Simulation summary

formula	space group	theory	result
BiAsS3	P21/c	r²SCAN+rVV10	unit cell volume 968.4 Å³; number of atoms in the cell 40
LiTaO2	P63/mmc	HSE06	cell volume V (Z = 2) 75.60 Å³; volume per atom 9.450 Å³
Pb7Bi4Se13	C2/m	BEEF-vdW	unit-cell volume (48 atoms) 1505 Å³; volume per atom 31.36 Å³
CdMgSTe	I-4m2	r2SCAN	cell volume V 373.6 Å³; number of formula units Z 4